rhombohedral CsK2BiF6 [R3, No. 146], at 1.5 GPa; HSE06 hybrid DFT; calculated energy gap: 6.24 eV
SrCo2Ga5 [Immm]; HSE06 hybrid DFT; calculated energy gap: 0.00 eV